Calculations on alpha-FeB2O4 with r2SCAN meta-GGA yield a net magnetic moment of 0.00 μB per formula unit.
With r2SCAN+rVV10, we obtain for Sn3GeTe4 in I-43m a net magnetic moment of 0.00 μB per formula unit.